Calculated properties

When Sr2HfZrO6 in Fm-3m is calculated with revPBE, the unit cell volume is 584.6 Å³ and the number of formula units Z is 4.
We ran hybrid DFT (HSE06) on hexagonal trisodium antimonide in P6₃/mmc, no. 194 and found that its unit cell volume (Z = 2) is 231.9 Å³.
We ran DFT (PBEsol) on Hf₂ZrCrN₂ in Amm2, no. 38 and found that its unit cell volume is 165.0 Å³ and its number of atoms in the cell is 12.
When BaP₁₅ in P1̄, no. 2 is calculated with r2SCAN+rVV10, the unit-cell volume (32 atoms) is 708.5 Å³.